Simulation summary

When Bi3 In1 Te6 (R3m) is calculated with r2SCANh, the unit-cell volume (hexagonal axes, Z = 3) is 1057 Å³.

We ran r2SCAN+D4 on RbKBa4Bi2O10 (C2/m) and found that its unit-cell volume is 676.7 Å³ and its number of formula units Z is 2.

When In2OTe2 (I41md) is calculated with DFT-PBEsol, the unit-cell volume is 777.4 Å³ and the number of formula units Z is 4.

We ran DFT-r2SCAN on Sc2 Te3 (C2/m) and found that its unit-cell volume (Z = 4) is 605.7 Å³.

We ran DFT (LDA) on F4 Ga1 K1 (I-4m2) and found that its unit-cell volume is 171.9 Å³, its number of atoms in the cell is 12 and its volume per atom is 14.33 Å³.

We ran r2SCAN+rVV10 on SmBiPo (P4/nmm) and found that its unit-cell volume is 189.0 Å³ and its number of atoms in the cell is 6.

When Ge2 Se8 Si1 Sn1 (P-4) is calculated with DFT-PBEsol, the unit-cell volume is 329.9 Å³ and the number of formula units Z is 1.

When Cs1 Np1 O8 P2 (P-3) is calculated with DFT-r2SCAN, the unit-cell volume is 211.4 Å³ and the number of atoms in the cell is 12.